Calculated properties

Q: What does r2SCAN meta-GGA give for divanadium phosphide (Pnma, No. 62)?
A: The lightness (L*) is 79, the CIE 1976 a* coordinate is 2, the CIELAB b* is 1 and the chroma (C*_ab) is 2.

Q: What does r2SCAN meta-GGA give for CaMgAl (Amm2, No. 38)?
A: The bulk modulus K is 43 GPa.

Task: estimate the r2SCAN meta-GGA result for Ge2ON2 (Cmc21) (at 300 K).
Answer: phonon thermal conductivity along the a axis 32 W/m·K, b-axis lattice thermal conductivity 46 W/m·K and phonon thermal conductivity parallel to c 50 W/m·K

Q: What does r2SCAN+rVV10 give for alpha-carbon tetrafluoride (biaxially strained by +1.5% in the (001) plane)?
A: The calculated band gap is 10.45 eV.

Task: estimate the r2SCAN meta-GGA result for Ag2IrWO6 (P-1, No. 2) (remark: the magnetic order is undecided).
Answer: site magnetic moment (max.) 0.16 Bohr magnetons, magnetization 0.02 T, abs(P(E_F)) 25 % and FM stabilisation energy against the most favourable competing order -3 meV per magnetic atom

Task: estimate the Boltzmann equation in r2SCAN+rVV10 result for Zn3Al2Te6 (R3, No. 146).
Answer: wave-like tunneling fraction of the lattice thermal conductivity at 300 K from the Boltzmann transport equation with r2SCAN 1.53 %, ratio of maximum to minimum directional lattice thermal conductivity at 300 K from the Boltzmann transport equation with the r2SCAN functional 1.07, worst-direction phonon thermal conductivity k_ph at 300 K (Boltzmann transport, r2SCAN) 4.63 W/m·K, average phonon broadening relative to mode frequency at 300 K from the BTE with the r2SCAN functional 1.27 % and average κ_lat (r2SCAN+vdW, 300 K) 4.74 W/m·K

Task: estimate the r2SCAN meta-GGA result for ThCu2Si2 (I4/mmm, No. 139).
Answer: DOS at the Fermi level 0.27 per eV per atom

Q: What does r2SCAN+rVV10 give for amorphous C60B30H10 at 1.807 g/cm³ (remark: a learned potential made the glass; this method failed its lab check; its conductivities tend to be low)?
A: The thermal conductivity at 300 K from Allen-Feldman theory is 1.36 W/m·K and the thermal diffusivity coefficient at 300 K is 0.782 mm²/s.